Computed values

When RhV7S14 (P-3) is calculated with r2SCAN meta-GGA, the formation energy per atom is -1.0 eV per atom.

When the K₂SO₄(100)/hexagonal GaN(112̄0) interface is calculated with r²SCAN+rVV10, the work of separation is 0.551 J/m², the shortest interatomic distance across the interface is 1.96 Å and the interface dipole is -1.74 eV.

We ran r2SCAN meta-GGA on Zn(BH₄)₂ (I4₁22) and found that its mean Bader atomic volume of zinc is 10.8 Å3, its mean Bader atomic volume of boron is 3.6 Å3 and its mean Bader atomic volume of hydrogen is 9.6 Å3.

We ran r2SCAN meta-GGA on ordered Hf₀.₂₅Zr₀.₇₅ (Pmm2) and found that its minimum Hf–Zr interatomic distance is 3.17 Å and its nearest-neighbour Zr–Zr distance is 3.17 Å.

We ran r2SCAN meta-GGA on Sr2AgBiO6 (P21/c) (at 300 K) and found that its phonon frequency at which cumulative κ_lat reaches 50% of the total is 43 1/cm and its phonon frequency at which cumulative κ_lat reaches 90% of the total is 123 1/cm.

When electrons in LaBiO3 (R-3) is calculated with HSE06 + SOC, the S (600 K, doping 1e+18 cm⁻³) is -616 uV/K, the S (600 K, doping 1e+19 cm⁻³) is -420 uV/K, the S (600 K, doping 1e+20 cm⁻³) is -238 uV/K and the S (600 K, doping 1e+21 cm⁻³) is -113 uV/K.

We ran r2SCAN meta-GGA on Ca₄Y₃ScSe₈ (R3̄m) and found that its ρλ along the worst axis is 29.4 ×10⁻¹⁶ Ω m².

When SrRuSb2 (P4/nmm) is calculated with r²SCAN+rVV10, the Re εr at 633 nm wavelength is -5.7 and the imaginary part of the dielectric function at 633 nm is 12.